CaY2Cu3Si3 [P3m1] by r2SCAN → net moment per formula unit 0.00 μB